Computed values

DFT-HSE06 run on MgZrPd2 in Fm-3m finished: unit cell volume (Z = 4) = 276.8 Å³
DFT-PBEsol run on germanium(IV) oxide in Ama2 finished: unit cell volume (Z = 8) = 392.3 Å³, volume per atom = 16.35 Å³
DFT-r2SCAN run on Mg5CdSe6 in P31m finished: conventional cell volume (Z = 1) = 320.4 Å³
PET-MAD-S 1.6+D3(BJ) (machine-learned potential) run on RbKAl2F8 in Cmmm finished: cell volume V = 316.1 Å³, number of atoms in the cell = 24